Calculated properties

According to r2SCAN with HSE06 band edges, substitutional K on the Ba site in trigonal Ta2CdBa3O9 in #164 (site 2d at 1/3 2/3 0.34, in the growth that favours it most) has a formation energy with Fermi level at valence band top (charge +1) of 0.60 eV and a formation energy with Fermi level at valence band top (charge -1) of 2.12 eV.

According to r2SCAN with HSE06 band edges, substitutional Cl on the O site in cation-ordered rock salt NbLi3O4 (site 24g at 0.12 0.12 0.64, in the growth that favours it most) has a formation energy with Fermi level at valence band top (charge 0) of 2.70 eV and a formation energy with Fermi level at valence band top (charge -1) of 7.45 eV.

According to r2SCAN with HSE06 band edges, C on O's site in Ga2O3 in Pbcn (site 8d at 0.15 0.39 0.4, in the growth that favours it most) (remark: further charges may be stable) has a formation energy with Fermi level at valence band top (charge -2) of 11.68 eV.

According to r2SCAN with HSE06 band edges, O vacancy in Ba2ScSbO6 in Fm-3m (in the growth that favours it most) (remark: further charges may be stable) has a formation energy with Fermi level at valence band top (charge +2) of -3.49 eV, a formation energy with Fermi level at valence band top (charge +1) of -1.16 eV and a formation energy with Fermi level at valence band top (charge 0) of 1.29 eV.

At the r2SCAN with HSE06 band edges level, a S vacancy defect in orthorhombic GaLaOS2 in #57 (site 4d at 0.34 0.51 0.25, in the growth that favours it most) (remark: further charges may be stable) shows a formation energy with Fermi level at valence band top (charge +2) of -1.69 eV, a formation energy with Fermi level at valence band top (charge +1) of 0.00 eV and a formation energy with Fermi level at valence band top (charge 0) of 1.41 eV.

At the r2SCAN+rVV10 with HSE06 band edges level, interstitial Ba in Ba2MgBi2 in Cmc21 (in the growth that favours it most) (remark: further charges may be stable) shows a formation energy with Fermi level at valence band top (charge +2) of -0.03 eV, a formation energy with Fermi level at valence band top (charge +1) of 0.89 eV and a formation energy with Fermi level at valence band top (charge 0) of 1.83 eV.

At the r2SCAN with HSE06 band edges level, Sn vacancy in MgSnP2 in I-42d (in the growth that favours it most) (remark: further charges may be stable) shows a formation energy with Fermi level at valence band top (charge -4) of 11.14 eV.

At the r2SCAN+rVV10 with HSE06 band edges level, a H interstitial defect in tetragonal ordered Mg0.2Cd0.8Se in #82 (in the growth that favours it most) shows a formation energy with Fermi level at valence band top (charge +1) of 0.52 eV and a formation energy with Fermi level at valence band top (charge -1) of 3.83 eV.

At the r2SCAN+rVV10 with HSE06 band edges level, a Li interstitial defect in rock salt BaTe (in the growth that favours it most) shows a formation energy with Fermi level at valence band top (charge +1) of -1.73 eV and a formation energy with Fermi level at valence band top (charge 0) of 0.54 eV.

At the r2SCAN with HSE06 band edges level, substitutional Be on the B site in orthorhombic SrB2O4 in #60 (in the growth that favours it most) shows a formation energy with Fermi level at valence band top (charge +1) of 2.37 eV, a formation energy with Fermi level at valence band top (charge 0) of 2.61 eV and a formation energy with Fermi level at valence band top (charge -1) of 4.37 eV.

According to r2SCAN+rVV10 with HSE06 band edges, substitutional Ge on the As site in cubic SiAs4Se8 in #216 (in the growth that favours it most) has a formation energy with Fermi level at valence band top (charge -1) of 0.90 eV.

According to r2SCAN+rVV10 with HSE06 band edges, a native P interstitial in monoclinic In2Ba3P4 in #15 (in the growth that favours it most) has a formation energy with Fermi level at valence band top (charge +5) of 1.40 eV, a formation energy with Fermi level at valence band top (charge +4) of 1.06 eV, a formation energy with Fermi level at valence band top (charge +3) of 0.72 eV, a formation energy with Fermi level at valence band top (charge +2) of 0.46 eV, a formation energy with Fermi level at valence band top (charge +1) of 0.42 eV and a formation energy with Fermi level at valence band top (charge 0) of 1.02 eV.

According to r2SCAN+rVV10 with HSE06 band edges, a Se vacancy defect in hexagonal W3Se4S2 in #187 (site 2g at 0 0 0.4, in the growth that favours it most) (remark: The perfect crystal gains by a distortion that a defect or a carrier set off in another calculation, so it is probably unstable at 0 K, and these numbers are for the undistorted form) has a formation energy with Fermi level at valence band top (charge 0) of 1.93 eV, a formation energy with Fermi level at valence band top (charge -1) of 3.26 eV and a formation energy with Fermi level at valence band top (charge -2) of 4.68 eV.

According to r2SCAN with HSE06 band edges, substitutional P on the Ge site in zinc blende Ge0.5Si0.5 (in the growth that favours it most) (remark: further charges may be stable) has a formation energy with Fermi level at valence band top (charge +1) of 0.06 eV, a formation energy with Fermi level at valence band top (charge 0) of 1.08 eV and a formation energy with Fermi level at valence band top (charge -1) of 2.71 eV.

According to r2SCAN+rVV10 with HSE06 band edges, N on Se's site in Te2Se in P63mc (in the growth that favours it most) has a formation energy with Fermi level at valence band top (charge +3) of 2.39 eV, a formation energy with Fermi level at valence band top (charge +1) of 3.72 eV and a formation energy with Fermi level at valence band top (charge -1) of 3.73 eV.

At the r2SCAN+rVV10 with HSE06 band edges level, substitutional Er on the Ca site in monoclinic ordered Ca3SbAs0.5P0.5 in #14 (site 4e at 0.37 0.05 0.25, in the growth that favours it most) shows a formation energy with Fermi level at valence band top (charge +1) of 0.00 eV, a formation energy with Fermi level at valence band top (charge 0) of 1.57 eV and a formation energy with Fermi level at valence band top (charge -1) of 3.51 eV.

According to r2SCAN with HSE06 band edges, substitutional Cl on the O site in orthorhombic SnSrO3 in #74 (site 8g at 0.25 0.04 0.25, in the growth that favours it most) (remark: further charges may be stable; The perfect crystal gains by a distortion that a defect or a carrier set off in another calculation, so it is probably unstable at 0 K, and these numbers are for the undistorted form) has a formation energy with Fermi level at valence band top (charge 0) of 3.32 eV.

According to r2SCAN with HSE06 band edges, C on P's site in BaSi7P10 in P1 (site 1a at 0.35 0.43 0.25, in the growth that favours it most) has a formation energy with Fermi level at valence band top (charge 0) of 1.82 eV and a formation energy with Fermi level at valence band top (charge -1) of 2.20 eV.

At the r2SCAN with HSE06 band edges level, a Tb vacancy defect in tetragonal TbSF in #129 (in the growth that favours it most) (remark: further charges may be stable) shows a formation energy with Fermi level at valence band top (charge +1) of 2.02 eV, a formation energy with Fermi level at valence band top (charge -1) of 3.87 eV, a formation energy with Fermi level at valence band top (charge -2) of 4.87 eV and a formation energy with Fermi level at valence band top (charge -3) of 6.03 eV.

According to r2SCAN with HSE06 band edges, a Sr vacancy defect in monoclinic Ca4SrP8 in #12 (in the growth that favours it most) has a formation energy with Fermi level at valence band top (charge -2) of 4.01 eV.

According to r2SCAN with HSE06 band edges, a Cu interstitial defect in orthorhombic BaCO3 in #59 (in the growth that favours it most) (remark: further charges may be stable) has a formation energy with Fermi level at valence band top (charge +1) of 0.42 eV, a formation energy with Fermi level at valence band top (charge 0) of 5.14 eV and a formation energy with Fermi level at valence band top (charge -1) of 9.23 eV.

At the r2SCAN with HSE06 band edges level, Pr on Dy's site in Li3DySb2 in P-3m1 (in the growth that favours it most) shows a formation energy with Fermi level at valence band top (charge 0) of 0.07 eV.

According to r2SCAN with HSE06 band edges, substitutional N on the Se site in cubic ordered ZnTe0.125Se0.875 in #216 (site 24g at 0.5 0.25 0.25, in the growth that favours it most) has a formation energy with Fermi level at valence band top (charge +1) of 3.33 eV, a formation energy with Fermi level at valence band top (charge 0) of 2.66 eV and a formation energy with Fermi level at valence band top (charge -1) of 2.76 eV.

According to r2SCAN with HSE06 band edges, a H interstitial defect in orthorhombic Ta3NaO8 in #72 (in the growth that favours it most) (remark: further charges may be stable) has a formation energy with Fermi level at valence band top (charge +1) of -1.81 eV and a formation energy with Fermi level at valence band top (charge -1) of 6.44 eV.

At the r2SCAN with HSE06 band edges level, Cl on O's site in BiTaO4 in Pnna (site 8e at 0.14 0.7 0.01, in the growth that favours it most) (remark: further charges may be stable) shows a formation energy with Fermi level at valence band top (charge +1) of -1.20 eV.

According to r2SCAN with HSE06 band edges, an O vacancy defect in orthorhombic Ag2NO3Br in #62 (site 8d at 0.07 0.04 0.62, in equilibrium with the phases into which the crystal would decompose) (remark: further charges may be stable; By its imaginary polar vibration the perfect crystal would distort at 0 K, and these numbers are for the undistorted form) has a formation energy with Fermi level at valence band top (charge 0) of 0.90 eV.

According to r2SCAN with HSE06 band edges, a native O interstitial in monoclinic W2InCuO8 in #15 (in the growth that favours it most) (remark: further charges may be stable) has a formation energy with Fermi level at valence band top (charge 0) of 3.42 eV and a formation energy with Fermi level at valence band top (charge -2) of 4.02 eV.

At the r2SCAN with HSE06 band edges level, interstitial Li in WO3 in P21/c (in the growth that favours it most) shows a formation energy with Fermi level at valence band top (charge +1) of -2.69 eV and a formation energy with Fermi level at valence band top (charge 0) of 0.39 eV.

According to r2SCAN with HSE06 band edges, interstitial H in NaCa2IO6 in P21/c (in equilibrium with the phases into which the crystal would decompose) (remark: further charges may be stable) has a formation energy with Fermi level at valence band top (charge +1) of -1.20 eV, a formation energy with Fermi level at valence band top (charge 0) of 2.29 eV and a formation energy with Fermi level at valence band top (charge -1) of 5.63 eV.

At the r2SCAN+rVV10 with HSE06 band edges level, a Se vacancy defect in tetragonal InBa3Se4Br in #140 (in the growth that favours it most) shows a formation energy with Fermi level at valence band top (charge +2) of -1.20 eV, a formation energy with Fermi level at valence band top (charge +1) of 0.12 eV and a formation energy with Fermi level at valence band top (charge 0) of 1.24 eV.

At the r2SCAN+rVV10 with HSE06 band edges level, Hf on Y's site in Y2Te3 in R-3m (in the growth that favours it most) (remark: further charges may be stable) shows a formation energy with Fermi level at valence band top (charge +1) of -0.15 eV and a formation energy with Fermi level at valence band top (charge 0) of 1.29 eV.

According to r2SCAN with HSE06 band edges, S vacancy in Ag4HgGe2S7 in Cc (site 4a at 0.39 0.19 0.61, in the growth that favours it most) (remark: further charges may be stable) has a formation energy with Fermi level at valence band top (charge +2) of -0.15 eV and a formation energy with Fermi level at valence band top (charge 0) of 0.91 eV.